Calculated properties

In2AuPtSr (space group P4/nmm) by r2SCAN -> ΔE_hull 21 meV per atom, atomization energy per atom 3.86 eV per atom, total DOS at the Fermi energy 0.46 per eV per atom, unenhanced Sommerfeld coefficient γ 5.40 mJ/(mol K²), calculated density 9.70 g/cc, formation energy with SOC -0.708 eV per atom
Y6ScSe8 (space group Fm-3m) by r2SCAN+rVV10 -> ΔE_hull 7 meV per atom, atomization energy per atom 5.56 eV per atom, total DOS at the Fermi energy 0.40 per eV per atom, unenhanced Sommerfeld coefficient γ 14.1 mJ/(mol K²), calculated density 5.43 g/cc
Ba3LaAg4 (space group P4/mmm) by r2SCAN -> ΔE_hull 35 meV per atom, atomization energy per atom 2.92 eV per atom, total DOS at the Fermi energy 0.96 per eV per atom, unenhanced Sommerfeld coefficient γ 18.00 mJ/(mol K²), calculated density 6.32 g/cc
RhCuLi2F8 (space group Cmmm) by r2SCAN -> ΔE_hull 22 meV per atom, atomization energy per atom 3.88 eV per atom, total DOS at the Fermi energy 0.55 per eV per atom, unenhanced Sommerfeld coefficient γ 15.5 mJ/(mol K²), calculated density 4.22 g/cc
Cu6Ni6La (space group Immm) by r2SCAN -> ΔE_hull 48 meV per atom, atomization energy per atom 4.31 eV per atom, total DOS at the Fermi energy 0.58 per eV per atom, unenhanced Sommerfeld coefficient γ 17.7 mJ/(mol K²), calculated density 8.83 g/cc
ZnPt3 (space group C2/m) by r2SCAN -> ΔE_hull 43 meV per atom, atomization energy per atom 4.95 eV per atom, total DOS at the Fermi energy 0.81 per eV per atom, unenhanced Sommerfeld coefficient γ 7.64 mJ/(mol K²), calculated density 18.21 g/cc, formation energy with SOC -0.304 eV per atom
Cr2Tb2C3 (space group C2/m) by r2SCAN -> ΔE_hull 0.0 meV per atom, total DOS at the Fermi energy 0.43 per eV per atom, unenhanced Sommerfeld coefficient γ 7.14 mJ/(mol K²), calculated density 8.01 g/cc, μ_net without 4f moments 0.00 μB per formula unit
HgEuRbSe3 (space group Cmcm) by r2SCAN+rVV10 -> ΔE_hull 29 meV per atom, atomization energy per atom 3.29 eV per atom, total DOS at the Fermi energy 0.49 per eV per atom, unenhanced Sommerfeld coefficient γ 6.90 mJ/(mol K²), calculated density 6.20 g/cc, formation energy with SOC -1.295 eV per atom
GaCu2Ca (space group R-3m) by r2SCAN -> ΔE_hull 13 meV per atom, atomization energy per atom 3.47 eV per atom, total DOS at the Fermi energy 0.38 per eV per atom, unenhanced Sommerfeld coefficient γ 3.56 mJ/(mol K²), calculated density 5.20 g/cc
Ca2Pt3Zn4In (space group P-4m2) by r2SCAN -> ΔE_hull 69 meV per atom, atomization energy per atom 3.62 eV per atom, total DOS at the Fermi energy 0.31 per eV per atom, unenhanced Sommerfeld coefficient γ 7.3 mJ/(mol K²), calculated density 9.05 g/cc, formation energy with SOC -0.646 eV per atom
Mn4TaTi3 (space group Pmmm) by r2SCAN -> ΔE_hull 9 meV per atom, atomization energy per atom 4.48 eV per atom, total DOS at the Fermi energy 0.65 per eV per atom, unenhanced Sommerfeld coefficient γ 12.32 mJ/(mol K²), calculated density 8.21 g/cc, formation energy with SOC -0.121 eV per atom
Sc2Rh3Si5 (space group Ibam) by r2SCAN -> ΔE_hull 20 meV per atom, atomization energy per atom 5.68 eV per atom, total DOS at the Fermi energy 0.37 per eV per atom, unenhanced Sommerfeld coefficient γ 8.7 mJ/(mol K²), calculated density 5.80 g/cc
YPd6As4 (space group P-6m2) by r2SCAN -> ΔE_hull 42 meV per atom, atomization energy per atom 4.25 eV per atom, total DOS at the Fermi energy 0.40 per eV per atom, unenhanced Sommerfeld coefficient γ 10.3 mJ/(mol K²), calculated density 9.16 g/cc
Al3Cr2 (space group P4_132) by r2SCAN -> ΔE_hull 91 meV per atom, atomization energy per atom 3.68 eV per atom, total DOS at the Fermi energy 0.33 per eV per atom, unenhanced Sommerfeld coefficient γ 3.85 mJ/(mol K²), calculated density 4.23 g/cc
GaZnPt2 (space group P4/mmm) by r2SCAN -> ΔE_hull 58 meV per atom, atomization energy per atom 4.53 eV per atom, total DOS at the Fermi energy 0.21 per eV per atom, unenhanced Sommerfeld coefficient γ 1.96 mJ/(mol K²), calculated density 15.13 g/cc, formation energy with SOC -0.579 eV per atom
Y3Ba2Se6 (space group C2/m) by r2SCAN+rVV10 -> ΔE_hull 31 meV per atom, atomization energy per atom 5.32 eV per atom, total DOS at the Fermi energy 0.27 per eV per atom, unenhanced Sommerfeld coefficient γ 6.9 mJ/(mol K²), calculated density 5.01 g/cc
Al3PdSr (space group Pnma) by r2SCAN -> ΔE_hull 45 meV per atom, atomization energy per atom 3.88 eV per atom, total DOS at the Fermi energy 0.34 per eV per atom, unenhanced Sommerfeld coefficient γ 4.00 mJ/(mol K²), calculated density 4.45 g/cc
Au2Ba4N (space group P2_1/m) by r2SCAN -> ΔE_hull 63 meV per atom, atomization energy per atom 3.47 eV per atom, total DOS at the Fermi energy 0.60 per eV per atom, unenhanced Sommerfeld coefficient γ 9.87 mJ/(mol K²), calculated density 6.04 g/cc, formation energy with SOC -0.631 eV per atom
Zr6WIr5 (space group Immm) by r2SCAN -> ΔE_hull 101 meV per atom, atomization energy per atom 7.22 eV per atom, total DOS at the Fermi energy 0.85 per eV per atom, unenhanced Sommerfeld coefficient γ 24.1 mJ/(mol K²), calculated density 13.07 g/cc, formation energy with SOC -0.729 eV per atom
Al2Ag5 (space group Immm) by r2SCAN -> ΔE_hull 53 meV per atom, atomization energy per atom 3.08 eV per atom, total DOS at the Fermi energy 0.28 per eV per atom, unenhanced Sommerfeld coefficient γ 4.55 mJ/(mol K²), calculated density 8.44 g/cc
Pd6LaB (space group R-3m) by r2SCAN -> ΔE_hull 76 meV per atom, atomization energy per atom 4.81 eV per atom, total DOS at the Fermi energy 0.34 per eV per atom, unenhanced Sommerfeld coefficient γ 6.32 mJ/(mol K²), calculated density 9.48 g/cc
MgCo5Al4 (space group P4/mmm) by r2SCAN -> ΔE_hull 65 meV per atom, atomization energy per atom 4.34 eV per atom, total DOS at the Fermi energy 0.23 per eV per atom, unenhanced Sommerfeld coefficient γ 5.4 mJ/(mol K²), calculated density 6.05 g/cc
InNi3Cs2F12 (space group R-3m) by r2SCAN+U -> ΔE_hull 0.0 meV per atom, total DOS at the Fermi energy 0.018 per eV per atom, unenhanced Sommerfeld coefficient γ 0.7 mJ/(mol K²), calculated density 4.64 g/cc
Au5Pd7 (space group C2/m) by r2SCAN -> ΔE_hull 36 meV per atom, atomization energy per atom 3.87 eV per atom, total DOS at the Fermi energy 1.00 per eV per atom, unenhanced Sommerfeld coefficient γ 28.4 mJ/(mol K²), calculated density 14.95 g/cc, formation energy with SOC -0.067 eV per atom
Ga2Au6BaGe2 (space group P-1) by r2SCAN -> ΔE_hull 124 meV per atom, atomization energy per atom 3.52 eV per atom, total DOS at the Fermi energy 0.33 per eV per atom, unenhanced Sommerfeld coefficient γ 8.6 mJ/(mol K²), calculated density 10.25 g/cc, formation energy with SOC -0.255 eV per atom
Sc8C2O (space group C2/m) by r2SCAN -> ΔE_hull 91 meV per atom, atomization energy per atom 5.42 eV per atom, total DOS at the Fermi energy 0.43 per eV per atom, unenhanced Sommerfeld coefficient γ 11.0 mJ/(mol K²), calculated density 3.31 g/cc
Rh6Ce2H (space group Fm-3m) by r2SCAN -> ΔE_hull 0.0 meV per atom, atomization energy per atom 5.39 eV per atom, total DOS at the Fermi energy 0.78 per eV per atom, unenhanced Sommerfeld coefficient γ 16.65 mJ/(mol K²), calculated density 11.2 g/cc
Mg6Pd3Ag (space group P21/m) by r2SCAN -> ΔE_hull 22 meV per atom, atomization energy per atom 3.02 eV per atom, total DOS at the Fermi energy 0.32 per eV per atom, unenhanced Sommerfeld coefficient γ 7.6 mJ/(mol K²), calculated density 5.54 g/cc
Ga5Ir6Mn (space group Cmmm) by r2SCAN -> ΔE_hull 0.0 meV per atom, atomization energy per atom 5.49 eV per atom, total DOS at the Fermi energy 0.15 per eV per atom, unenhanced Sommerfeld coefficient γ 4.2 mJ/(mol K²), calculated density 15.56 g/cc, formation energy with SOC -0.451 eV per atom
PtRh4Co (space group P4/mmm) by r2SCAN -> ΔE_hull 61 meV per atom, atomization energy per atom 5.35 eV per atom, total DOS at the Fermi energy 1.41 per eV per atom, unenhanced Sommerfeld coefficient γ 19.98 mJ/(mol K²), calculated density 13.51 g/cc, formation energy with SOC 0.013 eV per atom
ZnPd2Mn (space group P4/mmm) by r2SCAN -> ΔE_hull 30 meV per atom, atomization energy per atom 3.77 eV per atom, total DOS at the Fermi energy 0.24 per eV per atom, unenhanced Sommerfeld coefficient γ 2.28 mJ/(mol K²), calculated density 9.55 g/cc
Nb2CrCaN4 (space group Cmcm) by r2SCAN -> ΔE_hull 117 meV per atom, atomization energy per atom 5.83 eV per atom, total DOS at the Fermi energy 0.28 per eV per atom, unenhanced Sommerfeld coefficient γ 5.28 mJ/(mol K²), calculated density 6.06 g/cc